Task: estimate the r2SCAN with HSE06 band edges result for Hg-site Tm in Ag2HgGeS4 in #7 (growth conditions most conducive to defect formation).
Answer: midgap formation energy 0.59 eV

Q: What does r2SCAN+rVV10 with HSE06 band edges give for Sn on In's site in InGaAs2 in I-42d (in the growth that favours it most) (remark: further charges may be stable)?
A: The midgap formation energy is -0.01 eV.

Q: What does r2SCAN with HSE06 band edges give for Li-site Fe in Li4GeO4 in #63 (8g position, fractional coordinates 0.15, 0.27, 0.25, growth environment where the defect forms most readily)?
A: The midgap formation energy is 0.98 eV.

Task: estimate the r2SCAN with HSE06 band edges result for O-site C in Ag2SO3 in #14 (Wyckoff 4e, fractional coordinates (0.35, 0.22, 0.78), defect formation energy minimized over allowed chemical potentials) (remark: further charges may be stable).
Answer: midgap formation energy 3.73 eV